Computed values

MoPdTi2 (P4/mmm) / r²SCAN / distance between the nearest titanium and molybdenum atoms 2.69 Å / distance between the nearest titanium and palladium atoms 2.77 Å
Ba3PaZr2O9 (P-3m1) / r²SCAN / distance between the nearest zirconium and oxygen atoms 2.09 Å / distance between the nearest protactinium and oxygen atoms 2.24 Å / distance between the nearest barium and oxygen atoms 3.00 Å
Ba2Cu2O13P2Te2 (C2/c) / r²SCAN / distance between the nearest phosphorus and oxygen atoms 1.52 Å / distance between the nearest tellurium and oxygen atoms 1.87 Å / distance between the nearest copper and oxygen atoms 1.92 Å / distance between the nearest barium and oxygen atoms 2.71 Å
Ac2SnCl2 (P-3m1) / r²SCAN+rVV10 / distance between the nearest actinium and chlorine atoms 3.12 Å / distance between the nearest actinium and tin atoms 3.35 Å
CoPd3 (I4/mmm) / r²SCAN / distance between the nearest cobalt and palladium atoms 2.71 Å / minimum Pd–Pd interatomic distance 2.71 Å
GaIn2Pt2 (Immm) / r²SCAN / distance between the nearest platinum and gallium atoms 2.50 Å / distance between the nearest platinum and indium atoms 2.88 Å
Sr2IrPt3Sb4 (P-4m2) / r²SCAN / distance between the nearest platinum and antimony atoms 2.65 Å / distance between the nearest iridium and antimony atoms 2.68 Å / distance between the nearest strontium and iridium atoms 3.47 Å
Au4Rb10S (R-3m) / r²SCAN / distance between the nearest rubidium and sulfur atoms 3.32 Å / distance between the nearest rubidium and gold atoms 3.53 Å
Cr2Cu3Sb4 (P63/mmc) / r²SCAN / distance between the nearest chromium and antimony atoms 2.61 Å / minimum Cr–Cr interatomic distance 2.65 Å / minimum Cu–Cu interatomic distance 2.65 Å
C15H11NO4 (P-1) / r²SCAN+rVV10 / distance between the nearest hydrogen and oxygen atoms 0.99 Å / distance between the nearest carbon and hydrogen atoms 1.08 Å / distance between the nearest carbon and oxygen atoms 1.21 Å / distance between the nearest carbon and nitrogen atoms 1.36 Å / minimum C–C interatomic distance 1.39 Å
CaNi4Sn2Sr (P-6m2) / r²SCAN / distance between the nearest nickel and tin atoms 2.52 Å / distance between the nearest calcium and nickel atoms 2.78 Å / distance between the nearest strontium and nickel atoms 2.98 Å
Cu2Mg8Ni (C2/m) / r²SCAN / distance between the nearest magnesium and nickel atoms 2.62 Å / distance between the nearest magnesium and copper atoms 2.65 Å
Bi2O2(BO3) (Cmc21) / r²SCAN / distance between the nearest boron and oxygen atoms 1.37 Å / distance between the nearest bismuth and oxygen atoms 2.24 Å
Pt9Cu2Zn (P4/mmm) / r²SCAN / distance between the nearest platinum and copper atoms 2.73 Å / minimum Pt–Pt interatomic distance 2.73 Å / distance between the nearest platinum and zinc atoms 2.74 Å
π-SnS (P213) / r²SCAN+rVV10 / distance between the nearest tin and sulfur atoms 2.61 Å
LaY2AlC (P4/mmm) / r²SCAN / distance between the nearest yttrium and carbon atoms 2.47 Å / distance between the nearest lanthanum and carbon atoms 2.58 Å / distance between the nearest lanthanum and aluminum atoms 3.49 Å